According to BLYP, YTlGeI6 (space group P312) has a cell volume V of 443.3 Å³ and a number of atoms in the cell of 9.
At the DFT (PBE) level, InAl<sub>5</sub> (space group P2/m, #10) shows a cell volume V of 110.2 Å³ and a number of atoms in the cell of 6.